r2SCAN+U gives rutile FeO₂ a shear elastic modulus of 68 GPa and a Young's modulus E of 177 GPa.